Computed values

Q: What does r²SCAN give for α-Ti?
A: The volume of the conventional unit cell is 34.60 Å³, the number of atoms in the cell is 2 and the volume per atom is 17.30 Å³.

Task: estimate the GGA-PBE result for Hf2WO7 in C2, No. 5.
Answer: volume of the conventional unit cell 508.0 Å³, number of atoms in the cell 40 and volume per atom 12.70 Å³

Task: estimate the MS-PBEl result for Li2CaOSe in P4/mmm, No. 123.
Answer: volume of the conventional unit cell (5 atoms) 79.15 Å³ and volume per atom 15.83 Å³

Q: What does GGA-PBEsol give for MoCrMnAl in F-43m?
A: The volume of the conventional unit cell is 204.4 Å³ and the number of formula units Z is 4.

Q: What does r2SCAN+U give for SrLa4Cr5O15 in C2/m?
A: The volume of the conventional unit cell is 577.5 Å³ and the number of atoms in the cell is 50.

Q: What does HSE give for Sr2LaNbO6 in R-3, No. 148?
A: The volume of the conventional unit cell (hexagonal axes) is 454.6 Å³, the number of atoms in the cell is 30 and the volume per atom is 15.15 Å³.

Q: What does rev-vdW-DF2 give for CuAlOSe in P4/nmm, No. 129?
A: The volume of the conventional unit cell (Z = 2) is 110.1 Å³.

Q: What does MACE-MPA-0+D3(BJ) (machine-learned potential) give for Cu2ZnSnS4 in I-42m, No. 121?
A: The volume of the conventional unit cell is 313.5 Å³ and the number of formula units Z is 2.

Task: estimate the r2SCAN+rVV10 result for Na4BaTe2 in P21/m, No. 11.
Answer: volume of the conventional unit cell 1551 Å³ and number of formula units Z 6

Q: What does r²SCAN give for VW3Mo6 in P21/m, No. 11?
A: The volume of the conventional unit cell (20 atoms) is 309.6 Å³ and the volume per atom is 15.48 Å³.

Q: What does GGA-PBEsol give for InAu2AsTe4 in P1, No. 1?
A: The volume of the conventional unit cell (8 atoms) is 242.2 Å³.

Task: estimate the r2SCAN+U+rVV10 result for Pb2MnVO6 in Cm.
Answer: volume of the conventional unit cell 245.0 Å³, number of formula units Z 2 and volume per atom 12.25 Å³

Task: estimate the r²SCAN result for YGe3N5 in P21/c, No. 14.
Answer: volume of the conventional unit cell 461.5 Å³, number of atoms in the cell 36 and volume per atom 12.82 Å³

Task: estimate the GGA-PBEsol result for PbSi5N8 in F-43m, No. 216.
Answer: volume of the conventional unit cell (56 atoms) 523.2 Å³

Task: estimate the r²SCAN result for Sr2NiTaO6 in I4/m, No. 87.
Answer: volume of the conventional unit cell 240.0 Å³, number of formula units Z 2 and volume per atom 12.00 Å³

Q: What does r²SCAN give for Lu2CuO4 in Cmce, No. 64?
A: The volume of the conventional unit cell (28 atoms) is 327.8 Å³.

Task: estimate the r²SCAN result for MgZn3 in P63/mmc, No. 194.
Answer: volume of the conventional unit cell 124.3 Å³ and number of formula units Z 2

Task: estimate the GGA-PBEsol result for V2Co3Ni in Cmmm, No. 65.
Answer: volume of the conventional unit cell (12 atoms) 129.6 Å³

Q: What does r²SCAN give for Mg2IrSn in P63/mmc, No. 194?
A: The volume of the conventional unit cell is 153.4 Å³ and the number of atoms in the cell is 8.

Q: What does PET-MAD-S 1.6 (machine-learned potential) give for Pb2HfTiO6 in Pmm2, No. 25?
A: The volume of the conventional unit cell is 136.1 Å³ and the number of atoms in the cell is 10.

Task: estimate the GGA-PBE result for CsRb4Ca2As3 in I4/mmm, No. 139.
Answer: volume of the conventional unit cell 758.1 Å³ and number of atoms in the cell 20

Q: What does r2SCAN+rVV10 give for AgAsS2 in Cc, No. 9?
A: The volume of the conventional unit cell is 332.2 Å³, the number of atoms in the cell is 16 and the volume per atom is 20.76 Å³.

Q: What does PBE+U give for Na3Ag3FeO4 in P63mc?
A: The volume of the conventional unit cell (22 atoms) is 392.7 Å³.

Q: What does r²SCAN give for SrCd2P2 in P-3m1, No. 164?
A: The volume of the conventional unit cell (5 atoms) is 119.9 Å³.